A neutral Ga monovacancy (site 3 of 8) in monoclinic Ga8As3Sb5 [Pm, No. 6] (32-atom cell, chemical potentials of the pure elements) was studied in r2SCAN meta-GGA, where its defect formation energy equals 3.21 eV.
A neutral Si-on-W antisite in trigonal NbWSiC3 [P3m1, No. 156] (24-atom cell, chemical potentials of the pure elements) was studied in DFT (PBEsol), where its defect formation energy equals -0.75 eV.
Within PET-OMAD-S (machine-learned potential), a neutral Ge-on-Cu antisite (site 2 of 3) in tetragonal La2AgCu4Ge3 [P-4m2, No. 115] (30-atom cell, chemical potentials of the pure elements) is found to have a defect formation energy of -0.05 eV.
Within r²SCAN+D4, neutral H in an interstitial position in orthorhombic Ga2Al3As4Sb [Imm2, No. 44] (30-atom cell, chemical potentials of the pure elements) (remark: doubtful: it includes the strain energy of another functional's geometry) is found to have a defect formation energy of 1.95 eV.
A neutral native Sn interstitial in rhombohedral Rh2ZnSn4 [R-3m, No. 166] (28-atom cell, chemical potentials of the pure elements) was studied in DFT (PBEsol), where its defect formation energy equals 0.69 eV.
A neutral In vacancy (5-fold site) in Ba4SrIn6 [P-6m2] (33-atom cell, from the pure elements) was studied in r²SCAN+rVV10, where its defect formation energy equals 1.31 eV.
A neutral Fe monovacancy in orthorhombic Fe3Ir13 [Amm2, No. 38] (in the iron-rich limit) was studied in r2SCAN meta-GGA, where its defect formation energy equals 2.18 eV.
A neutral Ti-on-Ta antisite in cubic Sr2TiTaO6 [Fm-3m, No. 225] (40-atom cell, chemical potentials of the pure elements) was studied in DFT (PBEsol), where its defect formation energy equals -1.26 eV.
Within HSE06 hybrid DFT, a neutral Mg-on-Ca antisite in cubic CaMg2La [Fm-3m, No. 225] (32-atom cell, chemical potentials of the pure elements) (remark: doubtful: it includes the strain energy of another functional's geometry) is found to have a defect formation energy of 0.14 eV.
Within DFT (PBEsol), a neutral Mn-on-Ge antisite in cubic TiMnCoGe [F-43m, No. 216] (32-atom cell, chemical potentials of the pure elements) (remark: doubtful) is found to have a defect formation energy of 1.48 eV.
Within MACE-MPA-0 (machine-learned potential), a neutral Ni interstitial in Y8Ni [P-62m] (27-atom cell, Ni-rich) is found to have a defect formation energy of -0.55 eV.
Within r2SCAN meta-GGA, neutral Xe in an interstitial position in tetragonal LiCa2NSe [P4/mmm, No. 123] (40-atom cell, chemical potentials of the pure elements) (remark: doubtful: it includes the strain energy of another functional's geometry) is found to have a defect formation energy of 6.61 eV.